DFT results

gamma-magnesium silver antimonide was studied in DFT (r2SCAN), where its unit cell volume (Z = 4) equals 275.3 Å³.

Within GFN1-xTB (tight binding), B2 lead telluride is found to have a unit cell volume (Z = 1) of 50.94 Å³.

Ge5I2Te4 [P-3m1, No. 164] was studied in vdW-DF-cx, where its unit cell volume (Z = 1) equals 313.8 Å³ and its volume per atom equals 28.53 Å³.

Within DFT (PBEsol), NbSn2 [P6422, No. 181] is found to have a unit cell volume of 181.5 Å³ and a number of formula units Z of 3.